{"compound": "CrNb3S6", "space_group": "P6322", "system": "AFM stacking of FM (0001) layers", "method": "GGA-PBEsol", "maximum spin magnetic moment on a single atom [μ_B]": 2.441, "energy referenced to the state obtained from a ferromagnetic (FM) initial guess [meV per Cr atom]": 32.98}